First-principles data

| Crystal | Space group | Theory | Remark | Volume of the conventional unit cell [Å³] | Number of atoms in the cell |
|---|---|---|---|---|---|
| K2PbPBr | Cmmm | PW91 | doubtful: the k-mesh, or the interpolation on it, may be too coarse | 366.6 | 10 |